Sc6CoSb2 (P-62m)
functional: r²SCAN
Vzz at the Co nucleus: 2.87 ×10²¹ V/m²
cobalt electric field gradient (EFG) asymmetry parameter: 0.00
unsigned quadrupole coupling constant (QCC) of Co: 29.2 MHz
highest NQR transition frequency for Co: 6.26 MHz
Vzz at the Sb nucleus: -1.26 ×10²¹ V/m²
antimony electric field gradient (EFG) asymmetry parameter: 0.00

KAgThS3 (Cmcm)
functional: r2SCAN+rVV10
conduction-band effective mass along a: 0.94 m₀
electron m* (∥ b): 1.1 m₀
effective mass of electrons along the crystallographic c axis: 3.8 m₀

Cu2ScTe3 (C2/m, #12)
functional: r2SCAN+rVV10
elastic stiffness C46: 3.6 GPa

Cs2SrZn2S4 (C2/m, #12)
functional: r²SCAN
remark: without LO-TO splitting
highest-frequency Γ mode without LO–TO splitting: 318 cm⁻¹